DFT results

orthorhombic CuPd₅Sc₂ (#55) by DFT (r2SCAN) -> average Bader charge of Sc 1.64 e, average Bader charge of Pd -0.64 e, average Bader charge of Cu -0.08 e
monoclinic MnTeCl₆ (#12) by r2SCAN+U+rVV10 -> average Bader charge of Mn 1.44 e, average Bader charge of Te 1.81 e, average Bader charge of Cl -0.54 e
monoclinic HgK₂F₅ (#15) by DFT (r2SCAN) -> average Bader charge of K 0.91 e, average Bader charge of Hg 1.60 e, average Bader charge of F -0.68 e
KMgRhCl6 (P312) by r2SCAN+rVV10 -> average Bader charge of K 0.88 e, average Bader charge of Mg 1.73 e, average Bader charge of Rh 1.04 e, average Bader charge of Cl -0.61 e
AuTeCl8 (P-1) by r2SCAN+rVV10 -> average Bader charge of Au 0.83 e, average Bader charge of Te 1.87 e, average Bader charge of Cl -0.34 e
triclinic C₃₀H₄₀CoN₆ (#2) by r2SCAN+rVV10 -> average Bader charge of N -1.29 e, average Bader charge of H 0.07 e, average Bader charge of Co 1.06 e, average Bader charge of C 0.12 e
monoclinic NpSc₂Li₂S₆ (#12) by DFT (r2SCAN) -> average Bader charge of Li 0.91 e, average Bader charge of Sc 1.88 e, average Bader charge of Np 2.03 e, average Bader charge of S -1.27 e
orthorhombic Y₄SbP₂ (#63) by r2SCAN+rVV10 -> average Bader charge of Y 1.57 e, average Bader charge of Sb -1.99 e, average Bader charge of P -2.14 e
rhombohedral Au₂RhCa₄ (#166) by DFT (r2SCAN) -> average Bader charge of Ca 1.32 e, average Bader charge of Rh -1.52 e, average Bader charge of Au -1.87 e
orthorhombic Fe₂LaSiC (#63) by DFT (r2SCAN) -> average Bader charge of La 1.61 e, average Bader charge of Fe 0.25 e, average Bader charge of Si -0.70 e, average Bader charge of C -1.41 e
triclinic V₂Cu₂BaO₈ (#2) by r2SCAN+U -> average Bader charge of Ba 1.68 e, average Bader charge of Cu 1.28 e, average Bader charge of V 2.25 e, average Bader charge of O -1.09 e
rhombohedral PaCsI₆ (#166) by r2SCAN+rVV10 -> average Bader charge of Cs 0.86 e, average Bader charge of Pa 2.14 e, average Bader charge of I -0.50 e
tetragonal Cd₄CaF₁₀ (#139) by DFT (r2SCAN) -> average Bader charge of Ca 1.69 e, average Bader charge of Cd 1.53 e, average Bader charge of F -0.78 e
Y3ZnIn3Ge2 (P-62m) by DFT (r2SCAN) -> average Bader charge of Y 1.56 e, average Bader charge of Zn -0.53 e, average Bader charge of In -0.36 e, average Bader charge of Ge -1.53 e
tetragonal Sr₈Sb₅S (#82) by r2SCAN+rVV10 -> average Bader charge of Sr 1.39 e, average Bader charge of Sb -1.90 e, average Bader charge of S -1.58 e
monoclinic BeNaKI₄ (#11) by r2SCAN+rVV10 -> average Bader charge of K 0.85 e, average Bader charge of Na 0.88 e, average Bader charge of Be 1.62 e, average Bader charge of I -0.84 e